AlF3 (0001) grown on Ta2O5 (100); r2SCAN+rVV10; shortest nearest-neighbour distance across the interface 1.81 Å
Ba3SnO (110) grown on Sc2Se3 (001); r2SCAN+rVV10; shortest nearest-neighbour distance across the interface 1.91 Å; potential step due to the interface dipole -2.68 eV
I-42d SiO2(001) on I-42m Cu2WS4(001); r2SCAN+rVV10; shortest nearest-neighbour distance across the interface 1.78 Å
I-42d AgInTe2(001) on P-4m2 InGaSb2(001) [zincblende (100)], fit 4; r2SCAN+rVV10; smallest atom-to-atom distance between the two slabs 2.69 Å
MgAl2O4 (100) grown on ZrOS (100), coincidence cell 2; r2SCAN+rVV10; shortest nearest-neighbour distance across the interface 1.94 Å; potential step due to the interface dipole 1.07 eV
NiSb (10-10) grown on AlSb (110); r2SCAN+rVV10; shortest nearest-neighbour distance across the interface 2.53 Å; potential step due to the interface dipole 0.25 eV
P63/mmc Zr(0001) on Fm-3m PbS(111); r2SCAN+rVV10; shortest nearest-neighbour distance across the interface 2.51 Å
CaAg (010) grown on AlF3 (0001); r2SCAN+rVV10; shortest nearest-neighbour distance across the interface 2.17 Å; potential step due to the interface dipole -3.70 eV